| compound | space group | method | V/N [Å³ per atom] |
|---|---|---|---|
| K3Se3Cl | Amm2 | r2SCAN+rVV10 | 31.3 |